[LAK] cadmium silicon arsenide (CdSiAs2) [P-4m2]: formation energy from the elements = -0.09 eV atom⁻¹ [expt.: CdSiAs2 (I-42d): formation enthalpy = -74.5 kJ/mol, or -0.193 eV/atom]
[BEEF-vdW] U2Ni2Sn [P4/mbm] (remark: doubtful: it includes the strain energy of another functional's geometry): formation energy from the elements = -0.19 eV atom⁻¹
[r²SCAN] Fe5Si [Immm]: formation energy from the elements = -0.14 eV atom⁻¹
[r²SCAN+rVV10] Tl2NpI2Br4 [C2/m]: formation energy from the elements = -1.23 eV atom⁻¹
[r²SCAN] Mg16Zn12Sn [Cm]: formation energy from the elements = -0.07 eV atom⁻¹
[r²SCAN] Sc2PdO [C2/m]: formation energy from the elements = -1.98 eV atom⁻¹
[r²SCAN+rVV10] Zr2TiCo6Sn3 [Immm] (remark: doubtful: it includes the strain energy of another functional's geometry): formation energy from the elements = -0.43 eV atom⁻¹
[rVV10] Ni2CuTe2S4 [Cm]: formation energy from the elements = -0.20 eV atom⁻¹
[r²SCAN+SOC] Sc3Pt2 [P-3m1]: formation energy from the elements = -1.17 eV atom⁻¹
[PBEsol+D3(BJ)] LaAgO2 [P2/c] (remark: doubtful: it includes the strain energy of another functional's geometry): formation energy from the elements = -2.20 eV atom⁻¹
[r²SCAN] NaLaScSbO6 [Pc]: formation energy from the elements = -2.83 eV atom⁻¹
[r²SCAN+rVV10] Rb3MgNp3S8 [C2/m]: formation energy from the elements = -1.79 eV atom⁻¹